Calculated properties

DFT-r2SCAN run on chalcopyrite zinc silicon arsenide finished: mean atomic volume = 21 A^3/atom
DFT-r2SCAN run on SrNi4Zn8 (space group I4/mmm) finished: electronic DOS at the Fermi energy = 0.46 per eV per atom